compound & space group & functional & result \\
\hline
FeNi & I41/amd & DFT (r2SCAN) & principal component of the electric field gradient at the iron site -2.16 ×10²¹ V/m²; EFG asymmetry (Fe) 0.00; principal component of the electric field gradient at the nickel site 0.03 ×10²¹ V/m² \\
PuCoC2 & Amm2 & DFT (r2SCAN) & principal component of the electric field gradient at the cobalt site 7.61 ×10²¹ V/m²; EFG asymmetry (Co) 0.39; abs(C_Q) for Co 77.3 MHz; highest pure quadrupole resonance frequency of cobalt 16.3 MHz; principal component of the electric field gradient at the carbon site 2.08 ×10²¹ V/m²; EFG asymmetry (C) 0.99 \\
TaRaF₇ & P2₁/m & DFT (r2SCAN) & principal component of the electric field gradient at the radium site 8.19 ×10²¹ V/m²; EFG asymmetry (Ra) 0.79; principal component of the electric field gradient at the tantalum site -8.04 ×10²¹ V/m²; EFG asymmetry (Ta) 0.28; abs(C_Q) for Ta 616 MHz; highest pure quadrupole resonance frequency of tantalum 131 MHz \\
Sn₃Pt₄CaSr₂ & P4̄m2 & DFT (r2SCAN) & principal component of the electric field gradient at the strontium site 1.82 ×10²¹ V/m²; EFG asymmetry (Sr) 0.67; abs(C_Q) for Sr 13.4 MHz; highest pure quadrupole resonance frequency of strontium 2.16 MHz; principal component of the electric field gradient at the calcium site 2.86 ×10²¹ V/m²; EFG asymmetry (Ca) 0.00 \\
CrHgKCl₆ & P3̄1c & r2SCAN+U+rVV10 & principal component of the electric field gradient at the potassium site -0.67 ×10²¹ V/m²; EFG asymmetry (K) 0.00; abs(C_Q) for K 0.981 MHz; highest pure quadrupole resonance frequency of potassium 0.490 MHz \\
YHBrCl & R3m & r2SCAN+rVV10 & principal component of the electric field gradient at the yttrium site 5.45 ×10²¹ V/m²; EFG asymmetry (Y) 0.00; principal component of the electric field gradient at the hydrogen site -0.53 ×10²¹ V/m²; EFG asymmetry (H) 0.00; abs(C_Q) for H 0.036 MHz; highest pure quadrupole resonance frequency of hydrogen 0.027 MHz \\
AuNb₄Ta₄ & I4/mmm & DFT (r2SCAN) & principal component of the electric field gradient at the niobium site 6.67 ×10²¹ V/m²; EFG asymmetry (Nb) 0.28 \\
Na₅PS₄Cl₂ & Amm2 & DFT (r2SCAN) & principal component of the electric field gradient at the phosphorus site 0.47 ×10²¹ V/m²; EFG asymmetry (P) 0.44; principal component of the electric field gradient at the chlorine site -1.79 ×10²¹ V/m²; EFG asymmetry (Cl) 0.95; abs(C_Q) for Cl 3.54 MHz; highest pure quadrupole resonance frequency of chlorine 2.02 MHz \\
CsCmSiS₄ & Pnma & r2SCAN+rVV10 & principal component of the electric field gradient at the cesium site 6.70 ×10²¹ V/m²; EFG asymmetry (Cs) 0.02; abs(C_Q) for Cs 0.556 MHz; highest pure quadrupole resonance frequency of cesium 0.119 MHz; principal component of the electric field gradient at the silicon site -1.11 ×10²¹ V/m²; EFG asymmetry (Si) 0.33 \\
ZnNi₅ & Cmmm & DFT (r2SCAN) & principal component of the electric field gradient at the zinc site -0.03 ×10²¹ V/m² \\
CuLi₅F₈ & R3̄m & DFT (r2SCAN) & principal component of the electric field gradient at the copper site -0.111 ×10²¹ V/m²; EFG asymmetry (Cu) 0.13; abs(C_Q) for Cu 0.592 MHz; highest pure quadrupole resonance frequency of copper 0.297 MHz \\
Ag₄Sr₂Sb₃As & P4̄m2 & r2SCAN+rVV10 & principal component of the electric field gradient at the strontium site 1.83 ×10²¹ V/m²; EFG asymmetry (Sr) 0.11; abs(C_Q) for Sr 13.5 MHz; highest pure quadrupole resonance frequency of strontium 2.25 MHz; principal component of the electric field gradient at the arsenic site -17.2 ×10²¹ V/m²; EFG asymmetry (As) 0.00 \\
ZrMg₅Sc₂ & Amm2 & DFT (r2SCAN) & principal component of the electric field gradient at the zirconium site -4.07 ×10²¹ V/m²; EFG asymmetry (Zr) 0.65; abs(C_Q) for Zr 17.3 MHz; highest pure quadrupole resonance frequency of zirconium 4.86 MHz \\
Sn₇Pd₂Ca₃ & Cmmm & DFT (r2SCAN) & principal component of the electric field gradient at the palladium site -2.06 ×10²¹ V/m²; EFG asymmetry (Pd) 0.14; abs(C_Q) for Pd 32.9 MHz; highest pure quadrupole resonance frequency of palladium 9.84 MHz \\
Prussian blue analogue CsMnCrC₆N₆ & - & DFT (r2SCAN) & principal component of the electric field gradient at the cesium site 0.00 ×10²¹ V/m²; principal component of the electric field gradient at the manganese site 0.00 ×10²¹ V/m²; principal component of the electric field gradient at the chromium site 0.00 ×10²¹ V/m²; principal component of the electric field gradient at the carbon site -6.22 ×10²¹ V/m²; EFG asymmetry (C) 0.04; principal component of the electric field gradient at the nitrogen site -7.12 ×10²¹ V/m² \\
NiMgSc₃ & P2₁/m & DFT (r2SCAN) & principal component of the electric field gradient at the magnesium site 0.30 ×10²¹ V/m²; EFG asymmetry (Mg) 0.08; abs(C_Q) for Mg 1.45 MHz; highest pure quadrupole resonance frequency of magnesium 0.434 MHz; principal component of the electric field gradient at the nickel site -9.22 ×10²¹ V/m²; EFG asymmetry (Ni) 0.45 \\
CuPdTi & I4mm & DFT (r2SCAN) & principal component of the electric field gradient at the titanium site -0.07 ×10²¹ V/m²; EFG asymmetry (Ti) 0.00; abs(C_Q) for Ti 0.388 MHz; highest pure quadrupole resonance frequency of titanium 0.083 MHz; principal component of the electric field gradient at the palladium site -4.61 ×10²¹ V/m²; EFG asymmetry (Pd) 0.00 \\
Sc₈Ge₃PS₄ & R3̄m & DFT (r2SCAN) & principal component of the electric field gradient at the germanium site 1.41 ×10²¹ V/m²; EFG asymmetry (Ge) 0.91; abs(C_Q) for Ge 6.68 MHz; highest pure quadrupole resonance frequency of germanium 1.04 MHz; principal component of the electric field gradient at the phosphorus site 0.37 ×10²¹ V/m²; EFG asymmetry (P) 0.00 \\
AgMgVCl6 & P-31c & r2SCAN+U & principal component of the electric field gradient at the silver site -1.56 ×10²¹ V/m²; EFG asymmetry (Ag) 0.01; principal component of the electric field gradient at the magnesium site 0.20 ×10²¹ V/m²; EFG asymmetry (Mg) 0.00; abs(C_Q) for Mg 0.983 MHz; highest pure quadrupole resonance frequency of magnesium 0.295 MHz \\
Tl3Sc3HfTe8 & R-3m & r2SCAN+rVV10 & principal component of the electric field gradient at the thallium site -5.55 ×10²¹ V/m²; EFG asymmetry (Tl) 0.00; principal component of the electric field gradient at the scandium site -0.72 ×10²¹ V/m²; EFG asymmetry (Sc) 0.55; abs(C_Q) for Sc 3.85 MHz; highest pure quadrupole resonance frequency of scandium 0.799 MHz \\
La5Sn3C & P63/mcm & DFT (r2SCAN) & principal component of the electric field gradient at the tin site 16.4 ×10²¹ V/m²; EFG asymmetry (Sn) 0.41; principal component of the electric field gradient at the carbon site -0.88 ×10²¹ V/m²; EFG asymmetry (C) 0.00 \\
Ga₈Ag₄La & I4/mmm & DFT (r2SCAN) & principal component of the electric field gradient at the lanthanum site 1.72 ×10²¹ V/m²; EFG asymmetry (La) 0.00; abs(C_Q) for La 8.55 MHz; highest pure quadrupole resonance frequency of lanthanum 1.83 MHz; principal component of the electric field gradient at the silver site 1.18 ×10²¹ V/m²; EFG asymmetry (Ag) 0.74 \\
AlSrBa₂ & P4/mmm & DFT (r2SCAN) & principal component of the electric field gradient at the barium site 2.93 ×10²¹ V/m²; EFG asymmetry (Ba) 0.00; abs(C_Q) for Ba 16.7 MHz; highest pure quadrupole resonance frequency of barium 8.35 MHz; principal component of the electric field gradient at the strontium site 1.98 ×10²¹ V/m²; EFG asymmetry (Sr) 0.00 \\
CuRh₆Sc₅ & Immm & DFT (r2SCAN) & principal component of the electric field gradient at the copper site 0.33 ×10²¹ V/m²; EFG asymmetry (Cu) 0.90; abs(C_Q) for Cu 1.76 MHz; highest pure quadrupole resonance frequency of copper 0.991 MHz \\
La₅As₂O₁₀Br & C2/m & DFT (r2SCAN) & principal component of the electric field gradient at the arsenic site -25.5 ×10²¹ V/m²; EFG asymmetry (As) 0.18; abs(C_Q) for As 192 MHz; highest pure quadrupole resonance frequency of arsenic 96.3 MHz; principal component of the electric field gradient at the bromine site 7.75 ×10²¹ V/m²; EFG asymmetry (Br) 0.74 \\
InAgGeS₃ & Cmcm & DFT (r2SCAN) & principal component of the electric field gradient at the germanium site 9.88 ×10²¹ V/m²; EFG asymmetry (Ge) 0.87; abs(C_Q) for Ge 46.8 MHz; highest pure quadrupole resonance frequency of germanium 7.30 MHz \\
AuYSrS₃ & P2₁/m & DFT (r2SCAN) & principal component of the electric field gradient at the strontium site 2.82 ×10²¹ V/m²; EFG asymmetry (Sr) 0.17; abs(C_Q) for Sr 20.8 MHz; highest pure quadrupole resonance frequency of strontium 3.46 MHz; principal component of the electric field gradient at the yttrium site 1.16 ×10²¹ V/m²; EFG asymmetry (Y) 0.43 \\
Tl2CdGeTe4 & I-42m & r2SCAN+rVV10 & principal component of the electric field gradient at the thallium site -7.15 ×10²¹ V/m²; EFG asymmetry (Tl) 0.08; principal component of the electric field gradient at the cadmium site -3.10 ×10²¹ V/m²; EFG asymmetry (Cd) 0.00; principal component of the electric field gradient at the germanium site 0.40 ×10²¹ V/m²; EFG asymmetry (Ge) 0.00 \\
CaNiCrO(PO4)2 & Pnma & r2SCAN+U & principal component of the electric field gradient at the calcium site -2.62 ×10²¹ V/m²; EFG asymmetry (Ca) 0.89; abs(C_Q) for Ca 2.59 MHz; highest pure quadrupole resonance frequency of calcium 0.507 MHz; principal component of the electric field gradient at the nickel site 1.35 ×10²¹ V/m²; EFG asymmetry (Ni) 0.78 \\
TaBiF₈ & P2₁/m & r2SCAN+rVV10 & principal component of the electric field gradient at the bismuth site 32.3 ×10²¹ V/m²; EFG asymmetry (Bi) 0.01; abs(C_Q) for Bi 329 MHz; highest pure quadrupole resonance frequency of bismuth 54.9 MHz; principal component of the electric field gradient at the tantalum site -3.25 ×10²¹ V/m²; EFG asymmetry (Ta) 0.79 \\
Ti₅Sb₃P & P6₃/mcm & DFT (r2SCAN) & principal component of the electric field gradient at the antimony site 13.5 ×10²¹ V/m²; EFG asymmetry (Sb) 0.75; abs(C_Q) for Sb 177 MHz; highest pure quadrupole resonance frequency of antimony 48.8 MHz; principal component of the electric field gradient at the phosphorus site 4.89 ×10²¹ V/m²; EFG asymmetry (P) 0.00 \\
Zr₆CN₃ & R3 & DFT (r2SCAN) & principal component of the electric field gradient at the carbon site 0.06 ×10²¹ V/m²; EFG asymmetry (C) 0.00 \\